Computed values

r2SCAN run on K2BaRhO4 (space group I-4m2) finished: zz component of the O electric-field-gradient tensor in its principal axis system = -6.23 ×10²¹ V/m², η_Q(O) = 0.14, O quadrupolar coupling constant C_Q (absolute value) = 3.86 MHz, highest nuclear quadrupole resonance frequency of oxygen = 1.15 MHz
r2SCAN run on LaMg11Zn (space group C2/m) finished: zz component of the La electric-field-gradient tensor in its principal axis system = 2.36 ×10²¹ V/m², η_Q(La) = 0.04, La quadrupolar coupling constant C_Q (absolute value) = 11.8 MHz, highest nuclear quadrupole resonance frequency of lanthanum = 2.52 MHz, zz component of the Zn electric-field-gradient tensor in its principal axis system = 1.42 ×10²¹ V/m², η_Q(Zn) = 0.92